We ran r2SCAN meta-GGA on Ba2Pd3Ga2 (C2/m) and found that its reflectance at a wavelength of 450 nm is 44 %, its reflectance at a wavelength of 550 nm is 45 %, its reflectance at a wavelength of 633 nm is 49 % and its reflectance at a wavelength of 650 nm is 50 %.